{"formula": "Ca(OH)At", "sg": "#12", "xc": "DFT-r2SCAN", "unit-cell volume [Å³]": 357.9, "number of atoms in the cell": 16, "volume per atom [Å³]": 22.37}
{"formula": "Na2InGaTe4", "sg": "#38", "xc": "DFT-HSE06", "unit-cell volume [Å³]": 579.8, "number of formula units Z": 2}
{"formula": "Li2MnCoO3", "sg": "#19", "xc": "PBE+U", "unit-cell volume (28 atoms) [Å³]": 306.0, "volume per atom [Å³]": 10.93}
{"formula": "MnFePtNi", "sg": "#99", "xc": "DFT-r2SCAN", "remark": "not the ground state", "unit-cell volume [Å³]": 53.60, "number of formula units Z": 1}
{"formula": "Cs2PdPt2Se4", "sg": "#69", "xc": "DFT-r2SCAN", "unit-cell volume (Z = 4) [Å³]": 1075}
{"formula": "YBiO3", "sg": "#161", "xc": "SCAN+rVV10", "unit-cell volume (hexagonal axes) [Å³]": 463.8, "number of formula units Z": 6}
{"formula": "Mn2PtAg", "sg": "#22", "xc": "DFT-r2SCAN", "unit-cell volume (16 atoms) [Å³]": 251.4}
{"formula": "ZrMo3C4", "sg": "#139", "xc": "GAM", "unit-cell volume [Å³]": 171.3, "number of atoms in the cell": 16, "volume per atom [Å³]": 10.71}
{"formula": "MnF3", "sg": "#15", "xc": "r2SCAN+U", "unit-cell volume (16 atoms) [Å³]": 202.7}
{"formula": "BiSb3Te6", "sg": "R-3m", "xc": "HSE06+D3", "unit-cell volume (hexagonal axes) [Å³]": 1841, "number of formula units Z": 6}
{"formula": "SrCa2Ga", "sg": "#123", "xc": "DFT-PBEsol", "unit-cell volume [Å³]": 137.4, "number of atoms in the cell": 4, "volume per atom [Å³]": 34.36}
{"formula": "3R-CaSi2", "xc": "DFT-PBEsol", "unit-cell volume (hexagonal axes, 9 atoms) [Å³]": 197.3, "volume per atom [Å³]": 21.92}
{"formula": "Ti4Mn3Ga", "sg": "#229", "xc": "DFT-PBEsol", "unit-cell volume [Å³]": 213.3, "number of formula units Z": 2}
{"formula": "HoCoPdSn3", "sg": "#57", "xc": "DFT-PBE", "unit-cell volume (24 atoms) [Å³]": 504.7}
{"formula": "Cu3La2AlO6", "sg": "#12", "xc": "DFT-PBEsol", "unit-cell volume (24 atoms) [Å³]": 353.4}
{"formula": "Nd5B4C4Se2S3", "sg": "#64", "xc": "r2SCAN+rVV10", "unit-cell volume [Å³]": 1205, "number of atoms in the cell": 72}
{"formula": "SrHSeBr", "sg": "#186", "xc": "AM05", "unit-cell volume [Å³]": 223.5, "number of atoms in the cell": 8}
{"formula": "Heusler ScNi2In", "xc": "DFT-r2SCAN", "unit-cell volume (16 atoms) [Å³]": 240.8}
{"formula": "ordered Mg0.5Zn0.5O", "sg": "#115", "xc": "PBE+D3(BJ)-ATM", "unit-cell volume (4 atoms) [Å³]": 47.97}
{"formula": "B6As5Sb", "sg": "Cm", "xc": "DFT-HSE06", "unit-cell volume (24 atoms) [Å³]": 342.5}
{"formula": "Ti2FeCo", "sg": "P4/mmm", "xc": "DFT-PBEsol", "unit-cell volume [Å³]": 49.97, "number of atoms in the cell": 4, "volume per atom [Å³]": 12.49}
{"formula": "NbAg3", "sg": "#129", "xc": "PET-OMat-S (machine-learned potential)", "unit-cell volume (8 atoms) [Å³]": 143.1}
{"formula": "W2MoVS8", "sg": "Pmm2", "xc": "vdW-DF-cx", "unit-cell volume (12 atoms) [Å³]": 208.6}
{"formula": "NaNdCu2F8", "sg": "#97", "xc": "DFT-r2SCAN", "unit-cell volume (Z = 2) [Å³]": 309.8, "volume per atom [Å³]": 12.91}
{"formula": "MgPtO3", "sg": "#161", "xc": "r2SCAN+D3(BJ)", "unit-cell volume (hexagonal axes) [Å³]": 312.0, "number of atoms in the cell": 30}
{"formula": "MgPbSe2", "sg": "#123", "xc": "BEEF-vdW", "unit-cell volume (4 atoms) [Å³]": 107.0, "volume per atom [Å³]": 26.76}
{"formula": "CoNb3S6", "sg": "P6322", "xc": "r2SCAN+rVV10", "unit-cell volume (Z = 2) [Å³]": 343.6}
{"formula": "LiAlS2", "sg": "#122", "xc": "DFT-PBEsol", "unit-cell volume [Å³]": 316.2, "number of atoms in the cell": 16}
{"formula": "InGaO3", "sg": "#33", "xc": "DFT-r2SCAN", "unit-cell volume [Å³]": 475.6, "number of formula units Z": 8, "volume per atom [Å³]": 11.89}
{"formula": "Re7B3", "sg": "#186", "xc": "DFT-PBE", "unit-cell volume (Z = 2) [Å³]": 242.0}
{"formula": "NaAg2BiBr6", "sg": "R3", "xc": "PET-OMat-S (machine-learned potential)", "unit-cell volume (hexagonal axes) [Å³]": 938.6, "number of formula units Z": 3}
{"formula": "BeLi2SnS4", "sg": "#82", "xc": "DFT-r2SCAN", "unit-cell volume (16 atoms) [Å³]": 315.5, "volume per atom [Å³]": 19.72}